{"compound": "Mo6WV", "space_group": "#65", "method": "r2SCAN", "computed band gap including spin-orbit coupling [eV]": 0.00}
{"compound": "Sr2Al2SiO7", "space_group": "P21", "method": "r2SCAN", "computed bandgap [eV]": 4.96, "experimental value": "Sr2Al2SiO7 (tetragonal, P-421m): optical gap 5.72 eV (powder, host absorption edge, undoped, diffuse reflectance)"}